Task: estimate the PBEsol+DMFT result for V2SSe2Te in P3m1.
Answer: largest paramagnetic-state d-shell local moment at long times 0.829 μB, largest equal-time local magnetic moment of any d shell 2.025 μB and quasi-particle mass in units of the bare band mass 1.795

Q: What does r²SCAN + SOC give for conduction electrons in ZnP₄ in P4₁2₁2 (remark: The undoped crystal's own electrons and holes change the coefficient by 10 μV/K or more up to 10¹⁸ per cm³ at 900 K, and the second set's often at heavier doping and lower temperature too. Those values hang on the gap, and on giving electrons and holes the same relaxation time. r2SCAN usually makes a gap too narrow. HSE06 gives these bands a gap of 1.55 eV)?
A: The Seebeck coefficient at 300 K and a carrier concentration of 1e+18 cm⁻³ is -617 μV/K, the Seebeck coefficient at 300 K and a carrier concentration of 1e+19 cm⁻³ is -419 μV/K, the Seebeck coefficient at 300 K and a carrier concentration of 1e+20 cm⁻³ is -229 μV/K and the Seebeck coefficient at 300 K and a carrier concentration of 1e+21 cm⁻³ is -82 μV/K.

Q: What does HSE06+BSE give for FrCsBaSrF₆ in F4̄3m?
A: The electron–hole binding energy of the lowest direct excitonic state is 1.040 eV, the lowest bright exciton energy is 6.570 eV and the real part of the complex refractive index at 589 nm with excitonic effects is 1.553.

Q: What does r²SCAN+rVV10 give for Pu₂HBr₃ in C2/m?
A: The atomic volume is 26 Å^3/atom.

Q: What does r²SCAN+rVV10 shifted to the HSE06 gap give for C₁₈H₂₀N₄O₆ in P1̄?
A: The refractive index at 589 nm for light polarized at 54° to a is 1.49, the refractive index at 589 nm for light polarized at 39° to a is 1.88 and the refractive index at 589 nm in a direction 26° from the b axis is 1.98.

Q: What does r²SCAN give for tetragonal spinel LiZnNbO₄?
A: The root-mean-square displacement of oxygen along the c axis at 298 K is 0.084 angstrom and the rms displacement of O perpendicular to c at 298 K is 0.084 angstrom.

Q: What does r²SCAN+rVV10 give for K₃Na₃CaI₈ in R3̄m?
A: The shortest Ca–I distance is 3.16 angstrom, the shortest Na–I distance is 3.22 angstrom and the shortest K–I distance is 3.46 angstrom.

Q: What does LDA give for Ba6InGaO10 in I-42m?
A: The density of states N(E) averaged over approximately E_F ± 0.4 eV is 1.088 states/eV per atom.

Q: What does GGA-PBEsol give for ScNbGe in I4/mmm?
A: The formation energy per atom is -0.7 eV atom⁻¹.

Q: What does r²SCAN+rVV10 give for P63/mmc Ti3Al(0001) on P63/mmc TaS2(0001)?
A: The interfacial work of separation is 3.02 J/m2, the smallest cross-interface atomic separation is 2.31 angstrom and the contact potential V_c is -1.77 eV.

Task: estimate the r²SCAN result for Zr2Rh3Ge in P63/mmc.
Answer: real relative permittivity (n² − k²) at 633 nm -5.9 and imaginary permittivity ε″ at 633 nm 29

Q: What does r²SCAN+U give for FeMoO₄ in P2₁?
A: The largest atom-resolved magnetic moment is 3.90 μB, the magnetization is 0.18 T and the energy change from FM to the most stable non-FM ordering is -84.5 meV per magnetic atom.

Task: estimate the HSE result for SnCl₂F in I4/mmm (at 6 GPa).
Answer: calculated E_gap 1.4 eV

Task: estimate the r²SCAN+D4 result for Mg₂CdZnS₄ in P4̄m2.
Answer: atomic volume 22 Å^3/atom

Q: What does r²SCAN give for Mg₆ZnSb in Amm2?
A: The reflectance (λ = 450 nm) is 81 %, the reflectance (λ = 550 nm) is 80 %, the reflectance (λ = 633 nm) is 77 % and the reflectance (λ = 650 nm) is 76 %.

Task: estimate the r²SCAN result for CaCu₆In₆ in Immm.
Answer: L* 86, CIE 1976 a* coordinate -1, CIE b* 1 and metric chroma C*_ab 2

Task: estimate the r²SCAN with HSE06 band edges result for interstitial O in Sn(SO3)2 in P21/c (in the growth that favours it most) (remark: further charges may be stable).
Answer: energy of formation for net charge 0 with the electron chemical potential at the VBM 0.05 eV

Task: estimate the r²SCAN result for GeSnO₃ in R3̄c.
Answer: wavenumber of the lowest-lying optical phonon at the Brillouin zone centre (negative if imaginary) -116.6 1/cm, mean high-frequency relative permittivity 6.100, n_∞ (orientational average) 2.470 and birefringence (n_e − n_o) -0.069

Task: estimate the r²SCAN+rVV10 result for Sc₄PI₅ in C2/m.
Answer: reflectance dip wavelength 450 nm and dip reflectivity R_dip 11 %

Q: What does PET-OMAD-S (machine-learned potential) give for InB2N2P in P3m1?
A: The atomic volume is 11 Å^3/atom.

Q: What does r²SCAN+U give for Tl₃WF₆ in C2/m?
A: The shortest W–F distance is 2.07 angstrom and the shortest Tl–F distance is 2.70 angstrom.

Task: estimate the HSE result for Sr incorporated on the Ag sublattice (Sr_{Ag}) in Ag₂AlBS₄ in I4̄ (site 2c at 0 0.5 0.25).
Answer: (+1/-1) CTL above the VBM 2.97 eV and (+1/-1) CTL below the CBM 0.25 eV

Task: estimate the r²SCAN result for MnNi₉Zn₂ in P4/mmm.
Answer: width of the hyperbolic frequency range 0.00 eV and mean interband ε″ (800–2500 nm) 41

Q: What does r²SCAN+rVV10 give for VSe₄Br in C2/c?
A: The principal EFG component V_zz at the V site is 4.89 ×10²¹ V/m², the quadrupole asymmetry parameter for vanadium is 0.31, the magnitude of e²qQ/h at the V site is 6.15 MHz, the frequency of the uppermost V NQR line is 1.30 MHz, the principal EFG component V_zz at the Br site is -20.0 ×10²¹ V/m² and the quadrupole asymmetry parameter for bromine is 0.16.